First-principles data

- Ti4SnS5Se5 (P3m1, no. 156): optB88-vdW average DOS within approximately ±0.4 eV of the Fermi level 0.344 states/eV per atom
- Sr2Ag4Ga3Sn (P-4m2, no. 115): DFT-r2SCAN N_4d(EF) of Sr in states/(eV·Sr atom) 0.49, N_4d(EF) of Ag in states/(eV·Ag atom) 0.069, N_4s(EF) of Ga in states/(eV·Ga atom) 0.058, N_4p(EF) of Ga in states/(eV·Ga atom) 0.63, N_5s(EF) of Sn in states/(eV·Sn atom) 0.057, N_5p(EF) of Sn in states/(eV·Sn atom) 0.40
- orthorhombic AlGaN2(010)/body-centered cubic Mo(100): r2SCAN+rVV10 (remark: this method missed its lab check) zero-frequency relative permittivity of the film in the normal direction 8.77
- LaNi2Zn (R-3m, no. 166): DFT-r2SCAN C11 157 GPa, C12 62.6 GPa, C13 52.7 GPa, C33 134 GPa, C44 20.9 GPa, C14 -1.1 GPa